DFT results

[PET-OMat-S (machine-learned potential)] monoclinic Ni₄Ir₃Hf₂ in C2/m: unit-cell volume (18 atoms) = 264.3 Å³